Within HSE06 hybrid DFT, YPtGe3 in I4mm, tetragonal is found to have a calculated band gap of 0.0 eV. Within r²SCAN0, C16Co2F24S8 in P-1, triclinic is found to have a calculated band gap of 2.4 eV. Within r²SCAN+rVV10, CuInSiTe4 in I-4 is found to have a calculated band gap of 1.2 eV. Within r²SCAN+rVV10, Ag2HgSnSe2S2 in C2 is found to have a calculated band gap of 0.2 eV. InAl3P4 in Amm2, orthorhombic (-2% biaxial strain in the (100) plane) was studied in HSE06 hybrid DFT, where its calculated band gap equals 2.1 eV. Within HSE06 hybrid DFT, BiMg3Al5Te9 in P1, triclinic is found to have a calculated band gap of 2.6 eV. Within HSE06 hybrid DFT, BaLu2F8 in C2/m is found to have a calculated band gap of 9.4 eV. Within DFT (PBEsol), Y3GaSe4S2 in P1, triclinic (+2.4% biaxial strain in the (001) plane) is found to have a calculated band gap of 1.4 eV. Ta4GaSiN2 in P-6m2 was studied in HSE12, where its calculated band gap equals 0.0 eV. Ca3Ga2N4 in C2/m, monoclinic was studied in HSE06 hybrid DFT, where its calculated band gap equals 2.1 eV. VOCl (vanadium(III) oxychloride) in Pmmn, orthorhombic (on the r2SCAN+U+rVV10 structure) was studied in G₀W₀@HSE06 with spin-orbit coupling, where its calculated band gap equals 3.6 eV. Experiment gives VOCl (Pmmn) a band gap of 2.0 eV. Within r2SCAN meta-GGA, Y3CuSnSe7 in P63 is found to have a calculated band gap of 1.4 eV. Within HSE06 hybrid DFT, ErSiBO5 in P21/c, monoclinic (remark: 4f levels left out) is found to have a calculated band gap of 7.3 eV. Within DFT (PBEsol), Be2Ag4SiGeSe8 in Amm2, orthorhombic is found to have a calculated band gap of 0.0 eV. Within HSE06 hybrid DFT, C8H8CoN4O2S2 in P21/c, monoclinic is found to have a calculated band gap of 2.8 eV. Within DD-RSH-CAM with spin-orbit coupling, BaY2O4 (barium yttrium oxide) in Pnma, orthorhombic is found to have a calculated band gap of 6.2 eV. Within r2SCAN meta-GGA, MgB2C2 in Cmce, orthorhombic is found to have a calculated band gap of 1.3 eV. Mg2ZnO3 in P-6m2, hexagonal (+2% biaxial strain in the (0001) plane) was studied in GW (G₀W₀@r²SCAN), where its calculated band gap equals 3.9 eV. Within r²SCAN+rVV10, Y8GeBi3Te4 in R-3m, rhombohedral is found to have a calculated band gap of 0.0 eV. Within LDA (VWN), Rb2CdF4 (001) in I4/mmm, tetragonal (6.9 Å film) is found to have a calculated band gap of 3.7 eV. Ba2TiOF6 in Cc, monoclinic was studied in DD-r²SCANH with spin-orbit coupling, where its calculated band gap equals 8.3 eV. Rb2FeSe2 in Ibam was studied in HISS (remark: doubtful: it relaxed to a cell whose proportions differ from the given one's by over 8%), where its calculated band gap equals 2.2 eV. Ca8Pt7SnF48 in R-3, rhombohedral was studied in r²SCAN0, where its calculated band gap equals 6.3 eV. Within HSE06 hybrid DFT, Rb2OsO2Cl4 in I4/mmm is found to have a calculated band gap of 3.2 eV.